Calculated properties

Calculations on Sr<sub>2</sub>RuFeO<sub>6</sub> (C2/m) with PET-OMat-S (machine-learned potential) yield a unit cell volume of 247.7 Å³ and a number of atoms in the cell of 20.
With PET-OMat-S (machine-learned potential), we obtain for CoNi12Ag3 (P4/mmm) a volume of the unit cell (Z = 1) of 192.1 Å³.